r2SCAN predicts that Ca3Ta2O8 (I41/a) has an isochoric heat capacity (50 K) of 38 J/(mol K), an isochoric heat capacity (100 K) of 108 J/(mol K), an isochoric heat capacity (200 K) of 203 J/(mol K), an isochoric heat capacity (298 K) of 251 J/(mol K), an isochoric heat capacity (600 K) of 302 J/(mol K) and an isochoric heat capacity (1000 K) of 316 J/(mol K).
r2SCAN gives triclinic Cu1 O14 S2 Te2 Tm2 (P-1) an isochoric heat capacity (50 K) of 74 J/(mol K), an isochoric heat capacity (100 K) of 176 J/(mol K), an isochoric heat capacity (200 K) of 298 J/(mol K), an isochoric heat capacity (298 K) of 370 J/(mol K), an isochoric heat capacity (600 K) of 464 J/(mol K) and an isochoric heat capacity (1000 K) of 500 J/(mol K).
r²SCAN+rVV10 gives trigonal ordered HfSe1.5S0.5 (P-3m1) an isochoric heat capacity (50 K) of 24.0 J/(mol K), an isochoric heat capacity (100 K) of 48.9 J/(mol K), an isochoric heat capacity (200 K) of 66.0 J/(mol K), an isochoric heat capacity (298 K) of 70.8 J/(mol K), an isochoric heat capacity (600 K) of 73.8 J/(mol K) and an isochoric heat capacity (1000 K) of 74.4 J/(mol K).
r2SCAN gives trigonal Ag2 Ga1 In1 O4 (P-3m1) an isochoric heat capacity (50 K) of 40.8 J/(mol K), an isochoric heat capacity (100 K) of 80.8 J/(mol K), an isochoric heat capacity (200 K) of 134.4 J/(mol K), an isochoric heat capacity (298 K) of 162.4 J/(mol K), an isochoric heat capacity (600 K) of 188.8 J/(mol K) and an isochoric heat capacity (1000 K) of 195.2 J/(mol K).
r2SCAN gives Heusler Au2ZrIn an isochoric heat capacity (50 K) of 57.2 J/(mol K), an isochoric heat capacity (100 K) of 83.6 J/(mol K), an isochoric heat capacity (200 K) of 95.2 J/(mol K), an isochoric heat capacity (298 K) of 97.6 J/(mol K), an isochoric heat capacity (600 K) of 99.2 J/(mol K) and an isochoric heat capacity (1000 K) of 99.6 J/(mol K).
r2SCAN gives rhombohedral Ho6 O12 W1 (R-3) an isochoric heat capacity (50 K) of 72 J/(mol K), an isochoric heat capacity (100 K) of 169 J/(mol K), an isochoric heat capacity (200 K) of 304 J/(mol K), an isochoric heat capacity (298 K) of 374 J/(mol K), an isochoric heat capacity (600 K) of 443 J/(mol K) and an isochoric heat capacity (1000 K) of 462 J/(mol K).
r2SCAN predicts that hexagonal Ga1 N3 Zr4 (P63/mmc) has an isochoric heat capacity (50 K) of 26.4 J/(mol K), an isochoric heat capacity (100 K) of 76.8 J/(mol K), an isochoric heat capacity (200 K) of 136.8 J/(mol K), an isochoric heat capacity (298 K) of 164.0 J/(mol K), an isochoric heat capacity (600 K) of 189.6 J/(mol K) and an isochoric heat capacity (1000 K) of 196.0 J/(mol K).
r2SCAN gives orthorhombic B2 O8 Si2 Sr1 (Pnma) an isochoric heat capacity (50 K) of 22 J/(mol K), an isochoric heat capacity (100 K) of 64 J/(mol K), an isochoric heat capacity (200 K) of 133 J/(mol K), an isochoric heat capacity (298 K) of 185 J/(mol K), an isochoric heat capacity (600 K) of 269 J/(mol K) and an isochoric heat capacity (1000 K) of 302 J/(mol K).
r2SCAN predicts that KHf2(PO4)3 (R-3c) has an isochoric heat capacity (50 K) of 65 J/(mol K), an isochoric heat capacity (100 K) of 142 J/(mol K), an isochoric heat capacity (200 K) of 241 J/(mol K), an isochoric heat capacity (298 K) of 301 J/(mol K), an isochoric heat capacity (600 K) of 389 J/(mol K) and an isochoric heat capacity (1000 K) of 425 J/(mol K).
r²SCAN+rVV10 gives orthorhombic Br4 Cs1 Tl1 (P212121) an isochoric heat capacity (50 K) of 100.2 J/(mol K), an isochoric heat capacity (100 K) of 129.0 J/(mol K), an isochoric heat capacity (200 K) of 143.4 J/(mol K), an isochoric heat capacity (298 K) of 147.0 J/(mol K), an isochoric heat capacity (600 K) of 148.8 J/(mol K) and an isochoric heat capacity (1000 K) of 149.4 J/(mol K).
r2SCAN gives orthorhombic C2 Ti1 V2 (Immm) an isochoric heat capacity (50 K) of 5.5 J/(mol K), an isochoric heat capacity (100 K) of 27.0 J/(mol K), an isochoric heat capacity (200 K) of 64.5 J/(mol K), an isochoric heat capacity (298 K) of 87.0 J/(mol K), an isochoric heat capacity (600 K) of 112.5 J/(mol K) and an isochoric heat capacity (1000 K) of 120.0 J/(mol K).
r2SCAN gives trigonal Ge2 O9 Sr3 Ti1 (P-3m1) an isochoric heat capacity (50 K) of 38 J/(mol K), an isochoric heat capacity (100 K) of 123 J/(mol K), an isochoric heat capacity (200 K) of 238 J/(mol K), an isochoric heat capacity (298 K) of 294 J/(mol K), an isochoric heat capacity (600 K) of 350 J/(mol K) and an isochoric heat capacity (1000 K) of 364 J/(mol K).
r²SCAN+U gives monoclinic Mo1 O6 Ti1 Zr1 (Pc) an isochoric heat capacity (50 K) of 18.0 J/(mol K), an isochoric heat capacity (100 K) of 61.2 J/(mol K), an isochoric heat capacity (200 K) of 133.2 J/(mol K), an isochoric heat capacity (298 K) of 170.1 J/(mol K), an isochoric heat capacity (600 K) of 207.9 J/(mol K) and an isochoric heat capacity (1000 K) of 217.8 J/(mol K).
r²SCAN+U gives Ba2Fe(BO3)2 (P-1) an isochoric heat capacity (50 K) of 43 J/(mol K), an isochoric heat capacity (100 K) of 100 J/(mol K), an isochoric heat capacity (200 K) of 160 J/(mol K), an isochoric heat capacity (298 K) of 192 J/(mol K), an isochoric heat capacity (600 K) of 241 J/(mol K) and an isochoric heat capacity (1000 K) of 260 J/(mol K).
Measurements on Mo2C (phase not stated) find a heat capacity of 14.1 cal/(mol K) (298 K). r2SCAN gives Mo2C (P-31m) an isochoric heat capacity (50 K) of 11.1 J/(mol K), an isochoric heat capacity (100 K) of 30.9 J/(mol K), an isochoric heat capacity (200 K) of 49.5 J/(mol K), an isochoric heat capacity (298 K) of 59.1 J/(mol K), an isochoric heat capacity (600 K) of 69.9 J/(mol K) and an isochoric heat capacity (1000 K) of 72.9 J/(mol K).
r²SCAN+U gives monoclinic Ca1 Ga1 Mn1 O5 Sr1 (C2) an isochoric heat capacity (50 K) of 26.1 J/(mol K), an isochoric heat capacity (100 K) of 79.2 J/(mol K), an isochoric heat capacity (200 K) of 146.7 J/(mol K), an isochoric heat capacity (298 K) of 179.1 J/(mol K), an isochoric heat capacity (600 K) of 210.6 J/(mol K) and an isochoric heat capacity (1000 K) of 219.6 J/(mol K).
r2SCAN gives hexagonal Be5 Sc1 (P6/mmm) an isochoric heat capacity (50 K) of 3.6 J/(mol K), an isochoric heat capacity (100 K) of 21.6 J/(mol K), an isochoric heat capacity (200 K) of 70.2 J/(mol K), an isochoric heat capacity (298 K) of 102.0 J/(mol K), an isochoric heat capacity (600 K) of 135.0 J/(mol K) and an isochoric heat capacity (1000 K) of 144.0 J/(mol K).
r2SCAN gives orthorhombic Cu1 K1 Np1 S3 (Cmcm) an isochoric heat capacity (50 K) of 45.6 J/(mol K), an isochoric heat capacity (100 K) of 91.8 J/(mol K), an isochoric heat capacity (200 K) of 129.0 J/(mol K), an isochoric heat capacity (298 K) of 139.8 J/(mol K), an isochoric heat capacity (600 K) of 147.0 J/(mol K) and an isochoric heat capacity (1000 K) of 148.8 J/(mol K).
r2SCAN gives Mg2Pt (I4/mcm) an isochoric heat capacity (50 K) of 19.8 J/(mol K), an isochoric heat capacity (100 K) of 44.1 J/(mol K), an isochoric heat capacity (200 K) of 63.6 J/(mol K), an isochoric heat capacity (298 K) of 69.3 J/(mol K), an isochoric heat capacity (600 K) of 73.5 J/(mol K) and an isochoric heat capacity (1000 K) of 74.4 J/(mol K).
r²SCAN+rVV10 predicts that trigonal Cd2 Sb2 Sr1 (P-3m1) has an isochoric heat capacity (50 K) of 68.0 J/(mol K), an isochoric heat capacity (100 K) of 104.0 J/(mol K), an isochoric heat capacity (200 K) of 119.0 J/(mol K), an isochoric heat capacity (298 K) of 122.0 J/(mol K), an isochoric heat capacity (600 K) of 124.0 J/(mol K) and an isochoric heat capacity (1000 K) of 124.5 J/(mol K).
r2SCAN gives trigonal Bi1 O6 Pd1 Sb1 (P312) an isochoric heat capacity (50 K) of 31.5 J/(mol K), an isochoric heat capacity (100 K) of 72.0 J/(mol K), an isochoric heat capacity (200 K) of 133.2 J/(mol K), an isochoric heat capacity (298 K) of 170.1 J/(mol K), an isochoric heat capacity (600 K) of 207.9 J/(mol K) and an isochoric heat capacity (1000 K) of 217.8 J/(mol K).
r2SCAN gives D024 TiPd3 (P63/mmc) an isochoric heat capacity (50 K) of 27.6 J/(mol K), an isochoric heat capacity (100 K) of 66.4 J/(mol K), an isochoric heat capacity (200 K) of 89.2 J/(mol K), an isochoric heat capacity (298 K) of 94.8 J/(mol K), an isochoric heat capacity (600 K) of 98.4 J/(mol K) and an isochoric heat capacity (1000 K) of 99.2 J/(mol K).
r2SCAN gives MgNi3C (Pm-3m) an isochoric heat capacity (50 K) of 29.0 J/(mol K), an isochoric heat capacity (100 K) of 61.5 J/(mol K), an isochoric heat capacity (200 K) of 92.0 J/(mol K), an isochoric heat capacity (298 K) of 105.5 J/(mol K), an isochoric heat capacity (600 K) of 119.0 J/(mol K) and an isochoric heat capacity (1000 K) of 122.5 J/(mol K).
As measured, MgF2 (P42/mnm) has a heat capacity of 61.6 J/(mol K) (298 K). r2SCAN gives rutile MgF2 an isochoric heat capacity (50 K) of 5.1 J/(mol K), an isochoric heat capacity (100 K) of 21.6 J/(mol K), an isochoric heat capacity (200 K) of 48.0 J/(mol K), an isochoric heat capacity (298 K) of 60.0 J/(mol K), an isochoric heat capacity (600 K) of 70.5 J/(mol K) and an isochoric heat capacity (1000 K) of 73.2 J/(mol K).
r2SCAN predicts that orthorhombic Ba1 O2 Pd1 (Cmcm) has an isochoric heat capacity (50 K) of 23.2 J/(mol K), an isochoric heat capacity (100 K) of 46.4 J/(mol K), an isochoric heat capacity (200 K) of 71.6 J/(mol K), an isochoric heat capacity (298 K) of 84.0 J/(mol K), an isochoric heat capacity (600 K) of 95.2 J/(mol K) and an isochoric heat capacity (1000 K) of 98.0 J/(mol K).
r²SCAN+U+rVV10 predicts that triclinic Cr1 F5 In2 (P-1) has an isochoric heat capacity (50 K) of 57.6 J/(mol K), an isochoric heat capacity (100 K) of 105.6 J/(mol K), an isochoric heat capacity (200 K) of 154.4 J/(mol K), an isochoric heat capacity (298 K) of 175.2 J/(mol K), an isochoric heat capacity (600 K) of 192.8 J/(mol K) and an isochoric heat capacity (1000 K) of 196.8 J/(mol K).
r2SCAN gives orthorhombic Ba1 Br1 H1 O1 (Pnma) an isochoric heat capacity (50 K) of 35.2 J/(mol K), an isochoric heat capacity (100 K) of 54.4 J/(mol K), an isochoric heat capacity (200 K) of 73.2 J/(mol K), an isochoric heat capacity (298 K) of 81.6 J/(mol K), an isochoric heat capacity (600 K) of 88.8 J/(mol K) and an isochoric heat capacity (1000 K) of 91.6 J/(mol K).
r2SCAN gives cubic Ba2 O6 Rh1 Zn1 (Fm-3m) an isochoric heat capacity (50 K) of 43 J/(mol K), an isochoric heat capacity (100 K) of 106 J/(mol K), an isochoric heat capacity (200 K) of 178 J/(mol K), an isochoric heat capacity (298 K) of 209 J/(mol K), an isochoric heat capacity (600 K) of 238 J/(mol K) and an isochoric heat capacity (1000 K) of 245 J/(mol K).
r2SCAN gives FeON (I4/mmm) an isochoric heat capacity (50 K) of 6.6 J/(mol K), an isochoric heat capacity (100 K) of 24.0 J/(mol K), an isochoric heat capacity (200 K) of 48.6 J/(mol K), an isochoric heat capacity (298 K) of 58.8 J/(mol K), an isochoric heat capacity (600 K) of 68.1 J/(mol K) and an isochoric heat capacity (1000 K) of 71.7 J/(mol K).
r²SCAN+U predicts that orthorhombic Mg2 Ni1 O3 (Immm) has an isochoric heat capacity (50 K) of 4.8 J/(mol K), an isochoric heat capacity (100 K) of 30.0 J/(mol K), an isochoric heat capacity (200 K) of 84.6 J/(mol K), an isochoric heat capacity (298 K) of 113.4 J/(mol K), an isochoric heat capacity (600 K) of 139.2 J/(mol K) and an isochoric heat capacity (1000 K) of 145.8 J/(mol K).
r2SCAN predicts that hexagonal Bi1 O19 Ta7 (P-6c2) has an isochoric heat capacity (50 K) of 89 J/(mol K), an isochoric heat capacity (100 K) of 219 J/(mol K), an isochoric heat capacity (200 K) of 405 J/(mol K), an isochoric heat capacity (298 K) of 508 J/(mol K), an isochoric heat capacity (600 K) of 618 J/(mol K) and an isochoric heat capacity (1000 K) of 653 J/(mol K).
r²SCAN+rVV10 gives tetragonal Al1 In1 Mn1 Se4 (I-4) an isochoric heat capacity (50 K) of 61.6 J/(mol K), an isochoric heat capacity (100 K) of 111.3 J/(mol K), an isochoric heat capacity (200 K) of 150.5 J/(mol K), an isochoric heat capacity (298 K) of 162.4 J/(mol K), an isochoric heat capacity (600 K) of 171.5 J/(mol K) and an isochoric heat capacity (1000 K) of 173.6 J/(mol K).